DFT results

[rev-vdW-DF2] MnP-type vanadium(II) sulfide: unit-cell volume = 107.4 Å³, number of atoms in the cell = 8
[r²SCAN] tetragonal NbTi4C4 (I4/m, tetragonal): unit-cell volume (18 atoms) = 206.8 Å³
[r2SCAN+rVV10] α-dititanium trioxide: unit-cell volume (hexagonal axes) = 307.5 Å³, number of formula units Z = 6
[SCAN] AgInPCl (P-6m2): unit-cell volume = 101.2 Å³, number of formula units Z = 1
[GFN1-xTB (tight binding)] Ge3Si (C2/m): unit-cell volume = 379.4 Å³, number of formula units Z = 4, volume per atom = 23.71 Å³
[r2SCAN+rVV10] orthorhombic WMoGe2Si2 (Amm2, orthorhombic): unit-cell volume (36 atoms) = 508.3 Å³, volume per atom = 14.12 Å³
[PBEsol] trigonal dihafnium sulfide (P-3m1, trigonal): unit-cell volume (3 atoms) = 56.18 Å³
[r²SCAN] monoclinic TaHf3C4 (C2/m, monoclinic): unit-cell volume (16 atoms) = 193.4 Å³, volume per atom = 12.09 Å³